Computed values

Formula; Symmetry; Theory; Remark; Enthalpy of mixing ΔH_mix from the I4/mmm end members LaMn2Ge2 and LaCo2Ge2 [meV atom⁻¹]
La2MnCo3Ge4; C222; PET-OMat-S (machine-learned potential); doubtful: the cell and its end members may not have kept one structure; 8.247